DFT results

We ran DFT-r2SCAN on orthorhombic Y<sub>2</sub>NiAu<sub>3</sub> [Pmm2, No. 25] (remark: elastically unstable) and found that its stiffness matrix element C<sub>11</sub> is 106 GPa, its stiffness matrix element C<sub>12</sub> is 73.8 GPa, its stiffness matrix element C<sub>13</sub> is 57.8 GPa, its stiffness matrix element C<sub>22</sub> is 125 GPa, its stiffness matrix element C<sub>23</sub> is 127 GPa and its stiffness matrix element C<sub>33</sub> is 158 GPa.
When monoclinic Ca<sub>2</sub>MgSn<sub>3</sub>Te<sub>6</sub> [C2/m, No. 12] is calculated with r2SCAN+rVV10, the stiffness matrix element C<sub>46</sub> is -6.9 GPa.